Calculated properties

With r2SCAN, we obtain for Ti2Co3Zn [P4/mmm] a resistivity times mean free path along worst axis of 108 ×10⁻¹⁶ Ω m².

With r2SCAN, we obtain for MgNi3Ga2 intermetallic [#191] a resistivity times mean free path along worst axis of 30.4 ×10⁻¹⁶ Ω m².

With r2SCAN, we obtain for ordered CaNiGe0.5Si0.5 [#99] a resistivity times mean free path along worst axis of 29.8 ×10⁻¹⁶ Ω m².

Calculations on Ca3Pt3Si (calcium platinum silicide) [#12] with r2SCAN yield a resistivity times mean free path along worst axis of 43.8 ×10⁻¹⁶ Ω m².